Simulation summary

Task: estimate the r2SCAN result for ScKO2 (space group R-3m, rhombohedral).
Answer: ⟨q_Bader⟩(K) 0.81 e, ⟨q_Bader⟩(Sc) 2.06 e and ⟨q_Bader⟩(O) -1.43 e

Q: What does r2SCAN give for Nb2V4Co3C3 (space group C2/c)?
A: The saturation magnetization is 0.18 T and the spin polarization at the Fermi level is -3 %.

Q: What does r2SCAN+rVV10 give for GdTlSe2 (space group R-3m, rhombohedral)?
A: The energy separation to the next valence band of the same spin is 0.96 eV.

Task: estimate the r2SCAN result for In2Zn3O6 (space group P1, triclinic).
Answer: C24 -0.5 GPa, C25 -4.5 GPa, C26 -0.3 GPa, C34 -0.9 GPa, C35 -2.1 GPa and C36 1.0 GPa

Q: What does r2SCAN give for Ga2Pd6Ca3 (space group Im-3m, cubic)?
A: The V_zz at the Ca nucleus is 3.12 ×10²¹ V/m², the EFG asymmetry parameter η at the Ca site is 0.00, the size of the Ca NMR quadrupolar coupling C_Q is 3.08 MHz, the highest pure quadrupole resonance frequency of calcium is 0.661 MHz, the V_zz at the Pd nucleus is 9.91 ×10²¹ V/m² and the EFG asymmetry parameter η at the Pd site is 0.43.

Task: estimate the r2SCAN + spin-orbit coupling result for Ag2CuSbS4 (space group I-42m) (remark: The undoped crystal's own electrons and holes change the coefficient by 10 μV/K or more up to 10¹⁹ per cm³ at 300 K, up to 10²⁰ at 600 K and up to 10²⁰ at 900 K, and the second set's often at heavier doping and lower temperature too. Those values, of which some even have their sign reversed, hang on the gap, and on giving electrons and holes the same relaxation time. r2SCAN usually makes a gap too narrow. HSE06 gives these bands a gap of 0.68 eV).
Answer: 300 K thermoelectric power (TEP) without doping -59 uV/K, 600 K thermoelectric power (TEP) without doping -59 uV/K and 900 K thermoelectric power (TEP) without doping -61 uV/K

Task: estimate the r2SCAN + spin-orbit coupling result for free carriers (electrons) in LuAsSe (space group Pnma, orthorhombic) (remark: The undoped crystal's own electrons and holes change the coefficient by 10 μV/K or more up to 10¹⁹ per cm³ at 300 K, up to 10²⁰ at 600 K and up to 10²⁰ at 900 K, and the second set's often at heavier doping and lower temperature too. Those values hang on the gap, and on giving electrons and holes the same relaxation time. r2SCAN usually makes a gap too narrow).
Answer: highest power factor normalised by the relaxation time at 300 K 43 ×10¹⁰ W/(m K² s), highest power factor normalised by the relaxation time at 600 K 78 ×10¹⁰ W/(m K² s) and highest power factor normalised by the relaxation time at 900 K 120 ×10¹⁰ W/(m K² s)

Q: What does r2SCAN+rVV10 give for CuGeO3 (space group C2/m, monoclinic)?
A: The √⟨u_a²⟩ of Cu at 298 K is 0.088 Å, the √⟨u_b²⟩ of Cu at 298 K is 0.064 Å, the rms thermal displacement of Cu atoms parallel to c at 298 K is 0.093 Å, the √⟨u_a²⟩ of Ge at 298 K is 0.086 Å, the √⟨u_b²⟩ of Ge at 298 K is 0.055 Å and the rms thermal displacement of Ge atoms parallel to c at 298 K is 0.081 Å.

Q: What does vdW-DF-cx give for PtVS3Se (space group Pm, monoclinic) (in the unit cell of SnPtS3Se)?
A: The net magnetization is 0.2 μB/atom.

Task: estimate the r2SCAN result for Pt4Er3 (space group R-3, rhombohedral).
Answer: ΔH_f -1.4 eV atom⁻¹

Q: What does r2SCAN give for In2CaO4 (space group Fd-3m, cubic)?
A: The average electronic part of the relative permittivity is 3.715, the mean long-wavelength refractive index is 1.927 and the birefringence (n_e − n_o) is 0.000.

Q: What does r2SCAN give for a (001)-oriented surface of Rh2MgSc3 (space group P4/mmm, tetragonal) (Sc-terminated, with Rh beneath and, on the other side, Mg-terminated, with Sc beneath)?
A: The average surface formation energy is 0.99 J m⁻² and the mean direction-averaged surface stress (tensile positive) is 1.0 N/m.

Task: estimate the HSE06 result for Sn2SiGe2 (space group Cm, monoclinic).
Answer: average volume per atom 27 A^3/atom

Q: What does r2SCAN give for Rh3Te2 (space group P21/m, monoclinic)?
A: The bare Drude plasma energy is 2.56 eV, the lowest principal unscreened plasma frequency is 1.53 eV, the lowest plasmon frequency is 20.89 eV, the plasmonic quality factor −ε_1/ε_2 at 633 nm is 0.06, the absorptance averaged over the solar spectrum in the opaque limit is 43 % and the visible light transmittance of a 10 nm film is 21 %.

Q: What does r2SCAN-L give for Ca on the W site in 2H-WTe2 (1 out of 8) (remark: doubtful: it includes the strain energy of another functional's geometry)?
A: The substitution energy is -0.1 eV.

Task: estimate the LDA result for CaHgBr2 (space group R-3m).
Answer: directionally averaged hole effective mass (harmonic mean) 1.197 m0, elastic tensor component C11 23.75 GPa, elastic tensor component C12 6.34 GPa, elastic tensor component C13 3.72 GPa and elastic tensor component C33 22.19 GPa

Task: estimate the PBEsol result for ZrTa3C4 (space group I4/mmm).
Answer: lowest zone-centre optic mode frequency (negative when imaginary) 120.0 cm⁻¹, ρ_ab (phonon-limited, 300 K) 16.22 μΩ-cm, phonon-limited resistivity along the c axis at 300 K 18.62 μΩ-cm, EPC constant λ 0.660 and conduction-electron mean free path at 300 K 5.267 nm

Task: estimate the r2SCAN result for LiMnO4 (space group Cmcm).
Answer: incompressibility 32 GPa

Q: What does r2SCAN + spin-orbit coupling give for positive charge carriers (holes) in Y2SiO5 (space group Pnma, orthorhombic)?
A: The highest power factor normalised by the relaxation time at 300 K is 22 ×10¹⁰ W/(m K² s), the highest power factor normalised by the relaxation time at 600 K is 32 ×10¹⁰ W/(m K² s) and the highest power factor normalised by the relaxation time at 900 K is 36 ×10¹⁰ W/(m K² s).

Task: estimate the r2SCAN+U result for NpLiCsBr6 (space group P-31c, trigonal).
Answer: saturation magnetization 0.096 T

Q: What does r2SCAN + spin-orbit coupling give for positive charge carriers (holes) in InAuGeS3 (space group Cmcm, orthorhombic) (remark: The undoped crystal's own electrons and holes change the coefficient by 10 μV/K or more up to 10¹⁸ per cm³ at 900 K, and the second set's often at heavier doping and lower temperature too. Those values hang on the gap, and on giving electrons and holes the same relaxation time. r2SCAN usually makes a gap too narrow. HSE06 gives these bands a gap of 1.23 eV)?
A: The Seebeck coefficient α for a doping density of 1e+18/cm³ at 600 K is 558 uV/K, the Seebeck coefficient α for a doping density of 1e+19/cm³ at 600 K is 360 uV/K and the Seebeck coefficient α for a doping density of 1e+20/cm³ at 600 K is 170 uV/K.

Task: estimate the r2SCAN+D3(BJ) result for TiS2 (space group P63mc, hexagonal) ((0001) in-plane biaxial strain of +1.6%).
Answer: lowest zone-centre optic mode frequency (negative when imaginary) 29.34 cm⁻¹

Q: What does r2SCAN, with independent particles give for PtFe7N2 (space group Fm-3m, cubic)?
A: The k_film(193 nm) is 2.25 and the Re(ñ) of the film at 193 nm is 1.51.

Q: What does BLYP give for Ba4Cu3Ge20 (space group Pm-3n)?
A: The ΔH_f is -0.3 eV atom⁻¹.

Task: estimate the r2SCAN result for the (001) surface of Sc4SiS2 (space group Cmcm) (ending in half a plane of ScSi over Sc).
Answer: direction-averaged surface stress (tensile positive) 0.6 N/m

Q: What does r2SCAN give for AgScP2O7 (space group C2)?
A: The distance to the convex hull is 15 meV per atom, the energy of cohesion is 5.56 eV atom⁻¹ and the calculated density is 4.08 g/cm³.

Task: estimate the r2SCAN+rVV10 result for a statistically disordered mixed crystal of CdSeTe (Te content 62.5%) (space group P63mc, hexagonal).
Answer: ΔH_f -0.6 eV atom⁻¹

Task: estimate the r2SCAN result for Ba2Ir2Al3 (space group C2/m).
Answer: perceptual lightness L* 75, redness (a*) 1, b* 6 and chroma C* 6

Q: What does MS1 give for Ta2Ru2SiGe (space group Pm) (remark: doubtful: it includes the strain energy of another functional's geometry)?
A: The ΔH_f is -0.2 eV atom⁻¹.

Task: estimate the r2SCAN result for YAuGa (space group P-6m2).
Answer: ε′(633 nm) 2.7 and dielectric loss factor ε″ at 633 nm wavelength 17

Q: What does r2SCAN give for CaCu4Al2 (space group I4/mmm)?
A: The perceptual lightness L* is 79, the redness (a*) is 11, the b* is -2 and the chroma C* is 11.

Task: estimate the r2SCAN+rVV10 result for TaCs5O4Cl2 (space group Amm2, orthorhombic).
Answer: distance to the convex hull 62 meV per atom, energy of cohesion 4.56 eV atom⁻¹, calculated density 4.64 g/cm³ and energy of formation including the spin-orbit interaction -2.370 eV atom⁻¹